Computed values

Calculations on NiCd₈ (I4/mmm) with r²SCAN yield a cell volume V of 355.9 Å³, a number of atoms in the cell of 18 and a volume per atom of 19.77 Å³.